time-dependent r2SCAN run on hexagonal Fe6Si2B (P-62m, hexagonal) finished: position of the main maximum of −Im(1/ε) in TD-DFT = 23.2 eV